[DFT-r2SCAN] SrCa3Rh8 [R3m]: E_hull = 12 meV per atom, E_coh per atom = 4.69 eV atom⁻¹, D(EF) = 0.78 per eV per atom, bare Sommerfeld coefficient = 22.1 mJ/(mol K²), theoretical density = 7.95 g/cm^3
[r2SCAN+rVV10] Cs2PIBr6 [No. 225]: E_hull = 86 meV per atom, E_coh per atom = 2.50 eV atom⁻¹, D(EF) = 0.10 per eV per atom, bare Sommerfeld coefficient = 2.4 mJ/(mol K²), theoretical density = 4.16 g/cm^3, E_form (SOC) = -0.957 eV atom⁻¹
[r2SCAN+rVV10] Bi3AuSe2 [No. 164]: E_hull = 43 meV per atom, E_coh per atom = 3.01 eV atom⁻¹, D(EF) = 0.40 per eV per atom, bare Sommerfeld coefficient = 5.70 mJ/(mol K²), theoretical density = 9.79 g/cm^3, E_form (SOC) = -0.144 eV atom⁻¹
[r2SCAN+rVV10] CoS [P4/nmm]: E_hull = 134 meV per atom, E_coh per atom = 4.39 eV atom⁻¹, D(EF) = 0.53 per eV per atom, bare Sommerfeld coefficient = 2.50 mJ/(mol K²), theoretical density = 4.82 g/cm^3; vs lab value: CoS (P63/mmc): cohesive energy = 805 kJ/mol (heats of formation); CoS (amorphous): density = 5.45 g/cm³
[DFT-r2SCAN] ZrRhZn [Cmcm]: E_hull = 0.0 meV per atom, E_coh per atom = 4.94 eV atom⁻¹, D(EF) = 0.47 per eV per atom, bare Sommerfeld coefficient = 3.33 mJ/(mol K²), theoretical density = 8.55 g/cm^3
[DFT-r2SCAN] RhPdCuGa [No. 216]: E_hull = 9 meV per atom, E_coh per atom = 4.55 eV atom⁻¹, D(EF) = 0.19 per eV per atom, bare Sommerfeld coefficient = 1.80 mJ/(mol K²), theoretical density = 10.67 g/cm^3
[DFT-r2SCAN] TiMnRh2 [P4/mmm]: E_hull = 7 meV per atom, E_coh per atom = 5.45 eV atom⁻¹, D(EF) = 0.21 per eV per atom, bare Sommerfeld coefficient = 1.96 mJ/(mol K²), theoretical density = 8.85 g/cm^3
[DFT-r2SCAN] La3AlC [No. 221]: E_hull = 37 meV per atom, E_coh per atom = 4.88 eV atom⁻¹, D(EF) = 0.62 per eV per atom, bare Sommerfeld coefficient = 7.30 mJ/(mol K²), theoretical density = 5.32 g/cm^3
[DFT-r2SCAN] CeNi5B2 [No. 71]: E_hull = 39 meV per atom, E_coh per atom = 5.34 eV atom⁻¹, D(EF) = 0.54 per eV per atom, bare Sommerfeld coefficient = 10.24 mJ/(mol K²), theoretical density = 8.45 g/cm^3
[r2SCAN+rVV10] HgBi2 [No. 139]: E_hull = 135 meV per atom, E_coh per atom = 1.81 eV atom⁻¹, D(EF) = 0.43 per eV per atom, bare Sommerfeld coefficient = 3.03 mJ/(mol K²), theoretical density = 11.02 g/cm^3, E_form (SOC) = 0.136 eV atom⁻¹
[DFT-r2SCAN] Sc4In2CN [P-3m1]: E_hull = 59 meV per atom, E_coh per atom = 5.17 eV atom⁻¹, D(EF) = 0.43 per eV per atom, bare Sommerfeld coefficient = 8.24 mJ/(mol K²), theoretical density = 5.07 g/cm^3
[r2SCAN+rVV10] BiSn4Te5 [No. 87]: E_hull = 52 meV per atom, E_coh per atom = 3.11 eV atom⁻¹, D(EF) = 0.47 per eV per atom, bare Sommerfeld coefficient = 11.1 mJ/(mol K²), theoretical density = 6.87 g/cm^3, E_form (SOC) = -0.224 eV atom⁻¹